Simulation summary

| compound | symmetry | system | method | remark | result | expt. |
|---|---|---|---|---|---|---|
| Sr2AlRuO6 | #225 | - | r2SCAN shifted to the HSE06 gap | - | long-wavelength refractive index 2.37; electronic dielectric constant 5.63; n at 589 nm 2.67; optical absorption edge at 1 μm⁻¹ (direct transitions only) 2.64 eV; calculated offset of the absorption onset above the band gap 0.78 eV; optical absorption edge at 10 μm⁻¹ (direct transitions only) 2.76 eV | - |
| L12 hafnium trialuminide | #221 | - | r²SCAN | - | Im ε_inter at ħω = 3 eV 16; Im ε_inter at ħω = 5 eV 11 | - |
| MgAg3Zn4 | #71 | - | r²SCAN | - | unscreened Drude plasma energy 8.65 eV; smallest eigenvalue of the unscreened plasma frequency tensor 8.35 eV; position of the lowest plasmon resonance 9.80 eV; plasmonic quality factor −ε1/ε2 at 633 nm 1.2; αs (opaque sample) 19 %; luminous transmittance of a 10 nm thick film 23 % | - |
| Y2Hf2Ir3 | #166 | - | r²SCAN | - | calculated bandgap energy 0.00 eV | - |
| Sr2AmNbO6 | P21/c | - | r²SCAN | - | ΔE_hull 10 meV/atom; energy of cohesion 6.12 eV atom⁻¹; calculated density 6.90 g/cc; E_form (SOC) -3.197 eV atom⁻¹ | - |
| CsLi2Cl3 | Pbcn | - | r2SCAN+rVV10 | - | 1D u_rms(Cs) at 0 K 0.053 Å; 1D u_rms(Li) at 0 K 0.092 Å; 1D u_rms(Cl) at 0 K 0.069 Å | - |
| MgPbSSe | #160 | -1.2% uniaxial deformation along [0001] | PBEsol | doubtful | static k value 38.6 | - |
| Gd2Ge2O7 (gadolinium digermanate) | #12 | - | HSE06 | - | electronic dielectric constant 3.21; n 1.79; refractive index anisotropy (Δn) 0.053; reflectivity below the band gap 0.080; αe 16.2 Å³ per formula unit | Gd2Ge2O7 (phase not stated): refractive index = 1.922 |